BaCaCoO4 (barium calcium cobalt oxide) in P2_1/m, monoclinic; r2SCAN+U shifted to the HSE06 gap; zero-frequency electronic refractive index 1.97; high-frequency dielectric constant 3.89; refractive index n (λ = 589 nm) 2.06; long-wavelength birefringence 0.097; birefringence at 589 nm 0.114; Abbe number (ν_d) 14
TlPHSe3 in C2/m, monoclinic; r2SCAN+rVV10 shifted to the HSE06 gap; zero-frequency electronic refractive index 2.71; high-frequency dielectric constant 7.37; refractive index n (λ = 589 nm) 3.02; long-wavelength birefringence 0.239; birefringence at 589 nm 0.310; energy at which direct absorption first reaches 1 per micrometre 2.26 eV
LiAlCr4Te8 (lithium aluminum chromium telluride) in F-43m, cubic; r2SCAN+rVV10 shifted to the HSE06 gap; zero-frequency electronic refractive index 3.37; high-frequency dielectric constant 11.4; refractive index n (λ = 589 nm) 3.78; energy at which direct absorption first reaches 1 per micrometre 1.22 eV; calculated absorption threshold measured from the band-gap energy 0.70 eV; energy at which direct absorption first reaches 10 per micrometre 1.55 eV
C7H5CuN6S in P21/c; r2SCAN+rVV10 shifted to the HSE06 gap; zero-frequency electronic refractive index 2.03; high-frequency dielectric constant 4.11; refractive index n (λ = 589 nm) 2.14; long-wavelength birefringence 0.589; birefringence at 589 nm 0.717; energy at which direct absorption first reaches 1 per micrometre 1.74 eV